Computed values

Compound & Space group & Method & Result \\
\hline
Li2CeSnBr8 & P-1 & r2SCAN+rVV10 & unit-cell volume 372.1 Å³; number of atoms in the cell 12 \\
RaMgAsH & P3m1 & hybrid DFT (HSE06) & unit-cell volume (4 atoms) 95.09 Å³ \\
Hf2PdP & Cmcm & hybrid DFT (HSE06) & unit-cell volume 297.1 Å³; number of atoms in the cell 16 \\
Ir2MgCa4ICl & #140 & DFT (PBEsol) & unit-cell volume (Z = 4) 892.4 Å³ \\
C49 hafnium disilicide & #63 & SG4 & unit-cell volume (12 atoms) 190.1 Å³; volume per atom 15.84 Å³ \\
BSeF & #38 & rVV10 & unit-cell volume 116.7 Å³; number of atoms in the cell 6 \\
W3Ta2CN4 & #156 & r2SCAN+rVV10 & unit-cell volume 104.5 Å³; number of formula units Z 1 \\
Al4NiRhRu2 & #25 & r2SCAN+SOC & unit-cell volume 103.2 Å³; number of atoms in the cell 8 \\